crystal  space group  theory  result
ZnGeAs2  C2, monoclinic  DFT-HSE06  unit cell volume (8 atoms) 181.9 Å³; volume per atom 22.74 Å³
PbGa2O4  Ama2, orthorhombic  SevenNet-l3i5 (machine-learned potential)  unit cell volume (Z = 4) 442.3 Å³
Be2SnPbPAs3  P1  DFT-PBEsol  unit cell volume 174.1 Å³; number of atoms in the cell 8
KO2Cl  Cmcm, orthorhombic  DFT-PBEsol  unit cell volume 284.0 Å³; number of formula units Z 4
SiGeC3  Cm, monoclinic  DFT-r2SCAN  unit cell volume (20 atoms) 203.1 Å³; volume per atom 10.16 Å³
Y2SbS  R-3m, rhombohedral  r²SCAN+rVV10  unit cell volume (hexagonal axes, 12 atoms) 300.6 Å³
YIr3B2  P6/mmm, hexagonal  DFT-HSE06  unit cell volume (6 atoms) 79.17 Å³; volume per atom 13.19 Å³
quartz (SiO2)  P3_121, trigonal  DFT-PBEsol  unit cell volume 116.1 Å³; number of atoms in the cell 9
Fe2Cr3CoO8  Cm, monoclinic  PBE+U  unit cell volume 307.7 Å³; number of formula units Z 2
SrMgO2  P4/nmm, tetragonal  rigid-ion Morse (force field)  unit cell volume 112.9 Å³; number of formula units Z 2; volume per atom 14.12 Å³
Ho3RhAu2Cd3H3  P-62m, hexagonal  DFT-r2SCAN  unit cell volume 202.8 Å³; number of atoms in the cell 12
In4AlAs2Sb3  R3m, rhombohedral  PET-OMAD-S (machine-learned potential)  unit cell volume (hexagonal axes) 926.7 Å³; number of formula units Z 3; volume per atom 30.89 Å³
ZrSiC2  R3m  PET-OMAD-S (machine-learned potential)  unit cell volume (hexagonal axes, 12 atoms) 158.6 Å³
InGaAsSb  Cm  r²SCAN+D3(BJ)-ATM  unit cell volume 453.5 Å³; number of formula units Z 4
zinc-blende AlN  -  PET-OMat-S (machine-learned potential)  unit cell volume (8 atoms) 85.30 Å³
NiB3  Pm-3, cubic  DFT-r2SCAN  unit cell volume 247.0 Å³; number of atoms in the cell 32; volume per atom 7.720 Å³
ordered Cu2ZnSnSe3.5S0.5  P1, triclinic  DFT-r2SCAN  unit cell volume 362.8 Å³; number of atoms in the cell 16
Co2SiO4  Fd-3m, cubic  PET-OMat-S (machine-learned potential)  unit cell volume 550.5 Å³; number of formula units Z 8
SnCO4  I-4, tetragonal  MACE-MPA-0 (machine-learned potential)  unit cell volume (12 atoms) 161.3 Å³; volume per atom 13.44 Å³
Cu2SnPS4F  P21  r²SCAN+rVV10  unit cell volume 337.1 Å³; number of atoms in the cell 18
Ge3C5  P1, triclinic  HISS+SOC  unit cell volume 91.00 Å³; number of atoms in the cell 8
Ruddlesden-Popper Sr2ZrO4  -  SevenNet-0 (machine-learned potential)  unit cell volume 223.6 Å³; number of atoms in the cell 14; volume per atom 15.97 Å³
spinel ZnGa2O4  Fd-3m  revPBE  unit cell volume 615.4 Å³; number of atoms in the cell 56
Mg24OsMo7N32  Cm, monoclinic  r²SCANh  unit cell volume (128 atoms) 1627 Å³; volume per atom 12.71 Å³